{"compound": "V2MoSi6", "space_group": "C222", "method": "r2SCAN", "elastic tensor component C11 [GPa]": 406, "elastic tensor component C12 [GPa]": 64.4, "elastic tensor component C13 [GPa]": 87.3, "elastic tensor component C22 [GPa]": 410, "elastic tensor component C23 [GPa]": 93.8, "elastic tensor component C33 [GPa]": 470}
{"compound": "monoclinic Cr5CsS8", "space_group": "C2/m", "method": "r2SCAN", "elastic tensor component C44 [GPa]": 42.8, "elastic tensor component C55 [GPa]": 30.8, "elastic tensor component C66 [GPa]": 44.2, "elastic tensor component C15 [GPa]": 0.3, "elastic tensor component C25 [GPa]": 7.3, "elastic tensor component C35 [GPa]": 16.1}